We ran rev-vdW-DF2 on CdI2-type SiS₂ and found that its unit cell volume is 54.90 Å³ and its number of formula units Z is 1.
When SbAs₃Se₆ (space group P1, #1) is calculated with r2SCAN+D4, the unit cell volume is 545.8 Å³ and the number of formula units Z is 2.
We ran SevenNet-l3i5 (machine-learned potential) on Au₃SO₄F (space group P4̄3m, #215) and found that its cell volume V (Z = 1) is 136.4 Å³.
We ran DFT-r2SCAN on HfNbIr4Zn2 (space group P4/mmm) and found that its volume of the conventional unit cell (8 atoms) is 121.4 Å³ and its volume per atom is 15.17 Å³.
When β-SiC is calculated with PET-OMat-S (machine-learned potential), the unit cell volume is 83.82 Å³, the number of atoms in the cell is 8 and the volume per atom is 10.48 Å³.
When Al₅IrPdSr (space group Imm2, #44) is calculated with DFT-PBEsol, the cell volume (16 atoms) is 298.1 Å³.
We ran r2SCAN+rVV10 on HfAlScMgO₆ (space group R3, #146) and found that its unit-cell volume (hexagonal axes, Z = 3) is 319.2 Å³.
We ran DFT-r2SCAN on Al₉Ca₂Ba₄ (space group R3̄m, #166) and found that its unit-cell volume (hexagonal axes) is 1234 Å³ and its number of formula units Z is 3.
We ran DFT-PBE on MnCsAs (space group P4/nmm, #129) and found that its unit cell volume (6 atoms) is 224.2 Å³ and its volume per atom is 37.37 Å³.
When In₄NiMg (space group Cmcm, #63) is calculated with r2SCAN+rVV10, the volume of the unit cell is 508.3 Å³ and the number of atoms in the cell is 24.
We ran DFT-r2SCAN on B₅NAs₄ (space group R3m, #160) and found that its unit cell volume (hexagonal axes) is 367.5 Å³, its number of atoms in the cell is 30 and its volume per atom is 12.25 Å³.
We ran DFT-PBEsol on Sc₂Y₃ (space group R3̄m, #166) and found that its unit-cell volume (hexagonal axes) is 416.7 Å³, its number of atoms in the cell is 15 and its volume per atom is 27.78 Å³.